DFT results

Crystal	Space group	Functional	Result
calcium carbide (CaC2)	No. 139	HSE	unit cell volume 95.94 Å³; number of atoms in the cell 6; volume per atom 15.99 Å³
PdTa	No. 166	LDA+SOC	cell volume (hexagonal axes) 93.61 Å³; number of formula units Z 3
Sc3HgN	Pm-3m	r²SCAN+rVV10	conventional cell volume 85.80 Å³; number of formula units Z 1
InBi5	P-62m	GGA-PBEsol	volume of the conventional unit cell 177.3 Å³; number of atoms in the cell 6